Computed values

formula  symmetry  method  result  experiment
orthorhombic YNbRh2Sb2  Pmn21, no. 31  r²SCAN  shear modulus 60.6 GPa; Young's modulus 157 GPa; Poisson ratio 0.30; density 8.24 g/cm³; hydrostatic bulk modulus 129 GPa; universal anisotropy index 0.00  -
cubic ZrNi4Ir  F-43m, no. 216  r²SCAN  shear modulus 112 GPa; Young's modulus 289 GPa  -
monoclinic sodium yttrium bromide  P21/c, no. 14  r²SCAN+rVV10  shear modulus 10 GPa; Young's modulus 26 GPa  -
monoclinic LiCuF4  P21/c, no. 14  r²SCAN  shear modulus 41 GPa; Young's modulus 102 GPa  -
MnFe8  I4/mmm  r²SCAN  shear modulus 59 GPa  -
tetragonal SrCa2Au3  P4/mmm, no. 123  r²SCAN  shear modulus 21.2 GPa; Young's modulus 55.8 GPa; Poisson ratio 0.32; density 8.48 g/cm³; hydrostatic bulk modulus 51.4 GPa; universal anisotropy index 0.02  -
rhombohedral Sc4PdZn2Al  R-3m, no. 166  r²SCAN  shear modulus 45.9 GPa; Young's modulus 118 GPa; Poisson ratio 0.28; density 4.97 g/cm³; hydrostatic bulk modulus 90.0 GPa; universal anisotropy index 1.2  -
K3GeO3(NH2)  P-1  r²SCAN  shear modulus 16.9 GPa; Young's modulus 43.6 GPa; Poisson ratio 0.29; density 2.86 g/cm³; hydrostatic bulk modulus 33.0 GPa; universal anisotropy index 0.77  -
Y2RhGeSi  C2/m  r²SCAN  shear modulus 67.7 GPa; Young's modulus 167 GPa; Poisson ratio 0.23; density 6.33 g/cm³; hydrostatic bulk modulus 105 GPa; universal anisotropy index 0.12  -
monoclinic MgSn(PO4)2  C2/m, no. 12  r²SCAN  shear modulus 66.0 GPa; Young's modulus 159 GPa; Poisson ratio 0.20; density 4.05 g/cm³; hydrostatic bulk modulus 78.7 GPa; universal anisotropy index 0.69  -
rhombohedral Zr2NiAl3  R-3m, no. 166  PBEsol  shear modulus 81 GPa; Young's modulus 202 GPa  -
stannite Cu2HgSnS4  -  r²SCAN  shear modulus 24.6 GPa; Young's modulus 66.1 GPa; Poisson ratio 0.35; density 5.59 g/cm³; hydrostatic bulk modulus 71.1 GPa; universal anisotropy index 0.91  density = 5.646 g/cm³ (stannite, 300 K, X-ray)
cubic Mg2Ge3O8  P4332, no. 212  r²SCAN+rVV10  shear modulus 62 GPa; Young's modulus 164 GPa  -
pyrochlore scandium pyrogermanate  -  r²SCAN  shear modulus 137 GPa; Young's modulus 344 GPa; Poisson ratio 0.26; density 5.20 g/cm³; hydrostatic bulk modulus 235 GPa; universal anisotropy index 0.19  -
monoclinic NiAu2(NH3)2(CN)4  C2/c, no. 15  r²SCAN+rVV10  shear modulus 12.6 GPa; Young's modulus 32.7 GPa; Poisson ratio 0.30; density 3.89 g/cm³; hydrostatic bulk modulus 16.5 GPa; universal anisotropy index 7.5  -
hexagonal TiVGaC  P63mc, no. 186  r²SCAN  shear modulus 121 GPa; Young's modulus 293.7 GPa  -
orthorhombic V3Mn2Al3  Immm, no. 71  r²SCAN  shear modulus 83.3 GPa; Young's modulus 199 GPa; Poisson ratio 0.20; density 5.09 g/cm³; hydrostatic bulk modulus 109 GPa; universal anisotropy index 1.3  -
rhombohedral Mg2Pt3Sb  R-3m, no. 166  r²SCAN  shear modulus 56.0 GPa; Young's modulus 149 GPa; Poisson ratio 0.33; density 11.5 g/cm³; hydrostatic bulk modulus 144 GPa; universal anisotropy index 0.94  -
tetragonal Ti4Cu3Au  P4mm, no. 99  r²SCAN  shear modulus 64.2 GPa; Young's modulus 168 GPa; Poisson ratio 0.31; density 8.10 g/cm³; hydrostatic bulk modulus 148 GPa; universal anisotropy index 0.84  -
ScMg16Al12  I-43m  r²SCAN  shear modulus 24.0 GPa; Young's modulus 63.0 GPa; Poisson ratio 0.31; density 2.22 g/cm³; hydrostatic bulk modulus 56.5 GPa; universal anisotropy index 0.53  -
La13CoPdBi10Te3  R3  r²SCAN  shear modulus 30 GPa; Young's modulus 75 GPa  -
HfTiCoIr  F-43m  r²SCAN  shear modulus 77.5 GPa; Young's modulus 205 GPa; Poisson ratio 0.32; density 12.7 g/cm³; hydrostatic bulk modulus 191 GPa; universal anisotropy index 0.03  -
trigonal CaCrTeO6  P-31c, no. 163  r²SCAN  shear modulus 55.1 GPa; Young's modulus 142 GPa; Poisson ratio 0.29; density 4.65 g/cm³; hydrostatic bulk modulus 102 GPa; universal anisotropy index 0.97  -
triclinic C10H10Br2N2O3  P-1, no. 2  r²SCAN+rVV10  shear modulus 4.1 GPa; Young's modulus 11.1 GPa; Poisson ratio 0.35; density 2.10 g/cm³; hydrostatic bulk modulus 10.7 GPa; universal anisotropy index 6.4  -